First-principles data

r2SCAN+U gives Fe2HfF8 (I-42m) a Fe–F nearest-neighbor distance of 2.00 Å and a Hf–F nearest-neighbor distance of 2.01 Å. r2SCAN+U+rVV10 shifted to the HSE06 gap gives TlCuVCl5 (C2/c, monoclinic) a refractive index along the b axis at 589 nm of 2.36, a refractive index at 589 nm nearly normal to the ab plane of 2.01 and a real part of the refractive index at 589 nm with the electric field 4° off the a axis of 2.48. DFT (r2SCAN) gives the Au4Sn2Bi3(100) surface (C2/m, monoclinic) (slab thickness = 11.8 Å) a mean nearest-neighbour (NN) spacing of 2.880 Å, a vertical distance between the film's topmost and bottommost nuclei of 10.16 Å and a closest atom–atom distance of 2.775 Å. DD-RSH-CAM gives Br on Se's site in Ba2P2Se6 (P21/c) (site 4e at 0.33 0.52 0.26) (remark: further charges may be stable) a (+1/−1) level relative to the valence band maximum of 1.84 eV and a (+1/−1) level's depth below the conduction band minimum of 1.78 eV. r2SCAN+U gives double perovskite Ca2FeTaO6 a vibrational free energy at 50 K of 63 meV per atom, a vibrational free energy at 100 K of 61 meV per atom, a vibrational free energy at 200 K of 53 meV per atom, a vibrational free energy at 298 K of 36 meV per atom, a vibrational free energy at 600 K of -51 meV per atom and a vibrational free energy at 1000 K of -223 meV per atom. r2SCAN+rVV10 gives amorphous Al86Hf14 oxide (remark: a learned potential made the glass) an ε∞ of 3.08 and an εs of 10.4. DFT (r2SCAN) predicts that Rb2KEuF6 (P2_1/c, monoclinic) has a net magnetization of 0.60 Bohr magnetons per atom. r2SCAN+rVV10 predicts that Ca4AsNTe (Cmcm, orthorhombic) (T/K = 300) has a median phonon group velocity (heat-carrying modes, κ_max direction) of 2.3 km/s and a median phonon scattering time for heat-carrying modes in the direction of best heat conduction of 3.7 ps.